GaN, Ge–Ge defect pair (Ge_{Ga}–Ge_{Ga}); DFT-r2SCAN; lowest energy found relative to the nearest pair (charge +2, 4.5 Å apart) -0.20 eV